Q: What does HSE06 + spin-orbit coupling give for hexagonal GaTe in P63/mmc?
A: The undoped conductivity over relaxation time (a, 600 K) is 0.0017 ×10¹⁸ per Ω m s, the undoped conductivity over relaxation time (a, 900 K) is 0.039 ×10¹⁸ per Ω m s, the undoped conductivity over relaxation time (c, 600 K) is 0.0033 ×10¹⁸ per Ω m s and the undoped conductivity over relaxation time (c, 900 K) is 0.073 ×10¹⁸ per Ω m s.

Task: estimate the r2SCAN + spin-orbit coupling result for orthorhombic Ag3PTe4 in No. 31 (remark: The undoped crystal's own electrons and holes change the coefficient by 10 μV/K or more up to 10¹⁸ per cm³ at 300 K, up to 10¹⁹ at 600 K and up to 10²⁰ at 900 K, and the second set's often at heavier doping and lower temperature too. Those values hang on the gap, and on giving electrons and holes the same relaxation time. r2SCAN usually makes a gap too narrow. HSE06 gives these bands a gap of 0.52 eV).
Answer: undoped conductivity over relaxation time (a, 900 K) 3.8 ×10¹⁸ per Ω m s, undoped conductivity over relaxation time (b, 600 K) 0.48 ×10¹⁸ per Ω m s and undoped conductivity over relaxation time (b, 900 K) 1.4 ×10¹⁸ per Ω m s